First-principles data

ZnSnO$_{3}$ in C2/m, #12 was studied in MACE-MPA-0 (machine-learned potential), where its volume of the conventional unit cell equals 264.7 Å³ and its number of formula units Z equals 4.